Simulation summary

Compound, Space group, Theory, Result
intermetallic HfMoGa, Imma, r²SCAN+SOC, volume per atom 17.2 Å³/atom
intermetallic La3Cu4, Cmcm, r²SCAN, stiffness coefficient c11 97.5 GPa; stiffness coefficient c12 52.3 GPa; stiffness coefficient c13 49.9 GPa; stiffness coefficient c22 77.6 GPa; stiffness coefficient c23 56.6 GPa; stiffness coefficient c33 69.7 GPa